Calculated properties

## U₉C₃P₂S₄ (space group P31m)
DFT (r2SCAN) results
unit cell volume: 361.8 Å³
number of atoms in the cell: 18

## Sc2GaP (space group R-3m)
PET-MAD-S 1.6 (machine-learned potential) results
cell volume V (hexagonal axes): 244.7 Å³
number of atoms in the cell: 12